Computed values

r²SCAN+U gives cubic Sr2FeGeO6 (Fm-3m, no. 225) an electron occupation of the 3d subshell per iron atom of 5.6, an occupied Fe 3d band center relative to the Fermi level of -5.84 eV, an electron occupation of the 4s subshell per germanium atom of 0.6, an occupied Ge 4s band center relative to the Fermi level of -8.09 eV, an electron occupation of the 4p subshell per germanium atom of 0.9 and an occupied Ge 4p band center relative to the Fermi level of -4.92 eV. r2SCAN meta-GGA gives cubic Y12Co6Si (Im-3, no. 204) an electron occupation of the 4d subshell per yttrium atom of 2.1, an occupied Y 4d band center relative to the Fermi level of -1.52 eV, an electron occupation of the 3d subshell per cobalt atom of 7.9, an occupied Co 3d band center relative to the Fermi level of -1.77 eV, an electron occupation of the 3p subshell per silicon atom of 3.3 and an occupied Si 3p band center relative to the Fermi level of -1.99 eV. r2SCAN meta-GGA gives tetragonal FrTcO4 (I41/amd, no. 141) an electron occupation of the 4d subshell per technetium atom of 4.2, a barycentre of the filled part of the Tc 4d band referenced to the valence band edge Ev of -3.84 eV, an electron occupation of the 2p subshell per oxygen atom of 4.7 and a barycentre of the filled part of the O 2p band referenced to the valence band edge Ev of -1.45 eV. r²SCAN+U gives orthorhombic MnSeO3 (manganese selenite) (Pnma, no. 62) an electron occupation of the 3d subshell per manganese atom of 5.2, a barycentre of the filled part of the Mn 3d band referenced to the valence band edge Ev of -2.33 eV, an electron occupation of the 4p subshell per selenium atom of 2.1, a barycentre of the filled part of the Se 4p band referenced to the valence band edge Ev of -5.58 eV, an electron occupation of the 2p subshell per oxygen atom of 5.0 and a barycentre of the filled part of the O 2p band referenced to the valence band edge Ev of -3.67 eV. r²SCAN+rVV10 gives triclinic C16H16Ag2F6N2O6S4 (P-1, no. 2) an electron occupation of the 4d subshell per silver atom of 9.8, a barycentre of the filled part of the Ag 4d band referenced to the valence band edge Ev of -2.41 eV, an electron occupation of the 2p subshell per carbon atom of 2.7, a barycentre of the filled part of the C 2p band referenced to the valence band edge Ev of -5.71 eV, an electron occupation of the 2p subshell per oxygen atom of 4.8 and a barycentre of the filled part of the O 2p band referenced to the valence band edge Ev of -4.01 eV. r2SCAN meta-GGA gives tetragonal Ti3Te (I-4, no. 82) an electron occupation of the 3d subshell per titanium atom of 3.1, an occupied Ti 3d band center relative to the Fermi level of -1.31 eV, an electron occupation of the 5s subshell per tellurium atom of 1.6, an occupied Te 5s band center relative to the Fermi level of -13.32 eV, an electron occupation of the 5p subshell per tellurium atom of 4.3 and an occupied Te 5p band center relative to the Fermi level of -5.27 eV. r2SCAN meta-GGA predicts that orthorhombic VCrB (Pnma, no. 62) has an electron occupation of the 3d subshell per vanadium atom of 3.8, an occupied V 3d band center relative to the Fermi level of -2.35 eV, an electron occupation of the 3d subshell per chromium atom of 5.1, an occupied Cr 3d band center relative to the Fermi level of -2.60 eV, an electron occupation of the 2p subshell per boron atom of 2.7 and an occupied B 2p band center relative to the Fermi level of -3.62 eV. r²SCAN+rVV10 predicts that triclinic C34H32N4O8Zn2 (P-1, no. 2) has an electron occupation of the 2p subshell per nitrogen atom of 3.5, a barycentre of the filled part of the N 2p band referenced to the valence band edge Ev of -4.37 eV, an electron occupation of the 1s subshell per hydrogen atom of 0.7, a barycentre of the filled part of the H 1s band referenced to the valence band edge Ev of -5.57 eV, an electron occupation of the 3d subshell per zinc atom of 9.9 and a barycentre of the filled part of the Zn 3d band referenced to the valence band edge Ev of -4.74 eV.